PbMgSnHgTe4 in P2/m | PET-OMat-S (machine-learned potential) | unit cell volume 251.3 Å³ | number of atoms in the cell 8